Task: estimate the DFT-PBEsol result for orthorhombic Hf$_{6}$ZnAg$_{5}$ (space group Cmm2) (remark: without LO-TO splitting).
Answer: highest zone-center phonon 170 cm-1

Q: What does r²SCAN+rVV10 give for monoclinic AsOF (space group P2$_{1}$) (remark: without LO-TO splitting)?
A: The highest zone-center phonon is 797 cm-1.